Computed values

[r2SCAN] monoclinic Pd5Te2 (C2/c, monoclinic): Pd 4d partial density of states at the Fermi level per eV per Pd atom = 0.42, Te 5s partial density of states at the Fermi level per eV per Te atom = 0.073, Te 5p partial density of states at the Fermi level per eV per Te atom = 0.57
[r2SCAN] TiFe2Pt9 (P4/mmm): Ti 3d partial density of states at the Fermi level per eV per Ti atom = 0.23, Fe 3d partial density of states at the Fermi level per eV per Fe atom = 0.32, Pt 5d partial density of states at the Fermi level per eV per Pt atom = 0.66
[r2SCAN+rVV10] orthorhombic PdGeTe4 (Cmc21, orthorhombic): Pd 4d partial density of states at the Fermi level per eV per Pd atom = 0.27, Ge 4s partial density of states at the Fermi level per eV per Ge atom = 0.13, Ge 4p partial density of states at the Fermi level per eV per Ge atom = 0.078, Te 5s partial density of states at the Fermi level per eV per Te atom = 0.018, Te 5p partial density of states at the Fermi level per eV per Te atom = 0.33
[r2SCAN] tetragonal Ni2EuP2 (I4/mmm, tetragonal): Eu 5d partial density of states at the Fermi level per eV per Eu atom = 0.31, Eu 4f partial density of states at the Fermi level per eV per Eu atom = 1.19, Ni 3d partial density of states at the Fermi level per eV per Ni atom = 0.51, P 3p partial density of states at the Fermi level per eV per P atom = 0.21
[r2SCAN] Ba2In5Ge3 (P-4m2): Ba 5d partial density of states at the Fermi level per eV per Ba atom = 0.27, In 5s partial density of states at the Fermi level per eV per In atom = 0.075, In 5p partial density of states at the Fermi level per eV per In atom = 0.25, Ge 4s partial density of states at the Fermi level per eV per Ge atom = 0.055, Ge 4p partial density of states at the Fermi level per eV per Ge atom = 0.24
[r2SCAN+rVV10] orthorhombic Bi2PdRhSr2 (Ibam, orthorhombic): Sr 4d partial density of states at the Fermi level per eV per Sr atom = 0.48, Rh 4d partial density of states at the Fermi level per eV per Rh atom = 1.24, Pd 4d partial density of states at the Fermi level per eV per Pd atom = 0.51, Bi 6s partial density of states at the Fermi level per eV per Bi atom = 0.057, Bi 6p partial density of states at the Fermi level per eV per Bi atom = 0.73
[r2SCAN] monoclinic Sc6Ge2AsSe3 (C2/m, monoclinic): Sc 3d partial density of states at the Fermi level per eV per Sc atom = 0.32, Ge 4s partial density of states at the Fermi level per eV per Ge atom = 0.001, Ge 4p partial density of states at the Fermi level per eV per Ge atom = 0.079, As 4s partial density of states at the Fermi level per eV per As atom = 0.001, As 4p partial density of states at the Fermi level per eV per As atom = 0.042, Se 4p partial density of states at the Fermi level per eV per Se atom = 0.039
[r2SCAN] Ti5Te (P-62m): Ti 3d partial density of states at the Fermi level per eV per Ti atom = 1.13, Te 5s partial density of states at the Fermi level per eV per Te atom = 0.014, Te 5p partial density of states at the Fermi level per eV per Te atom = 0.093
[r2SCAN] monoclinic Pt2Pd3Sc4 (C2/m, monoclinic): Sc 3d partial density of states at the Fermi level per eV per Sc atom = 0.60, Pd 4d partial density of states at the Fermi level per eV per Pd atom = 0.15, Pt 5d partial density of states at the Fermi level per eV per Pt atom = 0.16
[r2SCAN] Nb3V2Ge3 (P63/mcm): Nb 4d partial density of states at the Fermi level per eV per Nb atom = 0.95, V 3d partial density of states at the Fermi level per eV per V atom = 0.71, Ge 4s partial density of states at the Fermi level per eV per Ge atom = 0.010, Ge 4p partial density of states at the Fermi level per eV per Ge atom = 0.071
[r2SCAN] orthorhombic RuMgSi (Fmmm, orthorhombic): Ru 4d partial density of states at the Fermi level per eV per Ru atom = 0.11, Si 3p partial density of states at the Fermi level per eV per Si atom = 0.086
[r2SCAN+rVV10] monoclinic UYK2S4 (P2/m, monoclinic): Y 4d partial density of states at the Fermi level per eV per Y atom = 0.15, U 6d partial density of states at the Fermi level per eV per U atom = 0.20, U 5f partial density of states at the Fermi level per eV per U atom = 0.26, S 3p partial density of states at the Fermi level per eV per S atom = 0.021